First-principles data

compound, symmetry, functional, "volume by a learned potential, on a structure that it relaxed and DFT didn't [Å³ per atom]", "formation energy by a learned potential, on a structure that it relaxed and DFT didn't [eV per atom]", "energy above rivals by a learned potential, on a structure that it relaxed and DFT didn't [meV per atom]"
Mg2Pd5P2, P4/mmm, "a learned potential, on a structure that the potential relaxed and DFT didn't", 15.19, -0.578, 102